HSE06 predicts that B$_6$CrLi$_2$MgP$_{12}$Re$_2$ (Cm, No. 8) has a unit-cell volume of 638.9 Å³ and a number of atoms in the cell of 48.
MACE-MPA-0 (machine-learned potential) gives rocksalt PbSe a unit-cell volume of 241.7 Å³, a number of formula units Z of 4 and a volume per atom of 30.22 Å³.
LDA gives GeHfPd (F$\bar{4}$3m, No. 216) a unit cell volume of 217.6 Å³ and a number of formula units Z of 4.
r²SCAN gives CrFe$_2$Ni$_5$ (I4/mmm, No. 139) (remark: doubtful: it relaxed to a cell whose proportions differ from the given one's by over 8%) a volume of the unit cell of 182.7 Å³ and a number of atoms in the cell of 16.
LDA predicts that HfSSe (P6$_3$mc, No. 186) has a unit cell volume of 131.0 Å³ and a number of atoms in the cell of 6.
r²SCAN predicts that Al$_3$InN$_4$ (P3m1, No. 156) has a unit cell volume of 92.98 Å³ and a number of formula units Z of 1.
PBE gives CNi$_2$ (I4/mcm, No. 140) a unit cell volume of 106.5 Å³, a number of atoms in the cell of 12 and a volume per atom of 8.873 Å³.
PBEsol predicts that Ag$_2$Cl$_6$InNa (R3, No. 146) has a unit cell volume (hexagonal axes, 30 atoms) of 710.2 Å³.
HSE06 predicts that Al$_2$H$_4$BC$_2$P$_2$O$_8$(PO$_4$) (P$\bar{1}$, No. 2) has a unit cell volume (48 atoms) of 578.4 Å³ and a volume per atom of 12.05 Å³.
SCAN gives MnPbRhTi (F$\bar{4}$3m, No. 216) a volume of the conventional unit cell (16 atoms) of 245.4 Å³.
PET-OMat-S (machine-learned potential) gives chalcopyrite GeP$_2$Zn a cell volume V of 327.7 Å³ and a number of atoms in the cell of 16.
WC gives ordered Mg$_{0.2}$Cd$_{0.8}$S (I$\bar{4}$m2, No. 119) a unit cell volume (20 atoms) of 490.8 Å³.